LaCo2BSi (I4mm) by PBEsol+DMFT -> electronic heat capacity coefficient γ 7.570 mJ/(mol K²)
In1 Mg1 Zr6 (#200) by r²SCAN -> energy above hull 60 meV/atom, cohesive energy 4.88 eV/atom, states at Fermi level 0.43 per eV per atom, unenhanced Sommerfeld coefficient 8.08 mJ/(mol K²), density 6.31 g/cm³
B1 Se1 Ta1 (#166) by r²SCAN+rVV10 -> energy above hull 0.0 meV/atom, cohesive energy 6.66 eV/atom, states at Fermi level 0.16 per eV per atom, unenhanced Sommerfeld coefficient 1.14 mJ/(mol K²), density 9.97 g/cm³, formation energy with spin-orbit coupling -0.878 eV/atom
Ce1 N2 Sr1 (#166) by r²SCAN -> vibrational entropy (50 K) 8.0 J/(mol K), vibrational entropy (100 K) 31.6 J/(mol K), vibrational entropy (200 K) 76.8 J/(mol K), vibrational entropy (298 K) 110.4 J/(mol K), vibrational entropy (600 K) 175.6 J/(mol K), vibrational entropy (1000 K) 225.6 J/(mol K)
Ge4 Ni5 Sr2 (#69) by r²SCAN -> energy above hull 69 meV/atom, cohesive energy 4.27 eV/atom, states at Fermi level 0.68 per eV per atom, unenhanced Sommerfeld coefficient 17.6 mJ/(mol K²), density 6.67 g/cm³
Ga1 O5 Sr1 Te1 (#15) by r²SCAN -> energy above hull 115 meV/atom, cohesive energy 4.57 eV/atom, states at Fermi level 0.08 per eV per atom, unenhanced Sommerfeld coefficient 1.60 mJ/(mol K²), density 5.36 g/cm³, formation energy with spin-orbit coupling -1.923 eV/atom
Li1 Pd2 Tl1 (#139) by r²SCAN -> energy above hull 0.0 meV/atom, cohesive energy 3.38 eV/atom, states at Fermi level 0.23 per eV per atom, unenhanced Sommerfeld coefficient 2.20 mJ/(mol K²), density 10.91 g/cm³, formation energy with spin-orbit coupling -0.425 eV/atom
Pr2MgNiO6 (P21/m) by r²SCAN, harmonic -> vibrational entropy at 298 K by r2SCAN 195 J/(mol K), highest phonon at Γ without the LO shift by r2SCAN 726 cm⁻¹, most imaginary phonon (negative, or 0 if there is none) by r2SCAN 0 cm⁻¹, lowest optical phonon at Γ (negative if imaginary) by r2SCAN 65 cm⁻¹, mean phonon frequency by r2SCAN 348 cm⁻¹, zero-point energy by r2SCAN 64.7 meV per atom